Calculated properties

Q: What does r2SCAN give for Sr2Ir3AuSn4 (space group P-4m2)?
A: The minimum Ir–Sn interatomic distance is 2.61 Å, the minimum Au–Sn interatomic distance is 2.71 Å and the minimum Sr–Sn interatomic distance is 3.50 Å.

Task: estimate the r2SCAN with HSE06 band edges result for N_O in Ca2Ge3O8 (space group C2/m) (4i site, fractional coordinates 0.1, 0, 0.4, growth regime where this defect forms most readily) (remark: further charges may be stable).
Answer: midgap formation energy 2.72 eV

Q: What does r2SCAN give for Mg2CdZnO4 (space group P-4m2)?
A: The wavenumber of the lowest-lying optical phonon at the Brillouin zone centre (negative if imaginary) is 78.93 cm-1, the direction-averaged optical dielectric constant is 3.695 and the directionally averaged long-wavelength refractive index is 1.922.

Q: What does r2SCAN give for Ca2ZnGe3 (space group P63/mmc)?
A: The elastic constant C11 is 127 GPa, the elastic constant C12 is 43.4 GPa, the elastic constant C13 is 30.6 GPa, the elastic constant C33 is 69.0 GPa and the elastic constant C44 is 37.9 GPa.

Task: estimate the r2SCAN+rVV10 result for Pt2S2SeTe (space group P3m1).
Answer: a-axis length 3.711 Å, unit cell dimension c 10.60 Å, crystal density 8.685 g/cc and average distance from each atom to its closest neighbor 2.485 Å

Task: estimate the r2SCAN+rVV10 result for a random alloy of Ag0.25Cu0.75InSe2 (space group I-42d).
Answer: alloy mixing energy E_mix 4.0 meV/atom, regular solution parameter Ω 0.086 eV per shared site, crystal density 5.77 g/cc and excess volume relative to Vegard's law -0.1 %

Q: What does r2SCAN give for Ba2SrIrO6 (space group Fm-3m)?
A: The energy above hull (E_hull) is 10 meV/atom, the crystal binding energy relative to isolated atoms is 5.31 eV atom⁻¹, the crystal density is 6.87 g/cc and the ΔHf (incl. SOC) is -2.309 eV atom⁻¹.

Task: estimate the HSE06@PBE result for HfGeSi2O8 (space group P3) (under biaxial strain of -0.8% in the (0001) plane).
Answer: computed bandgap 6.44 eV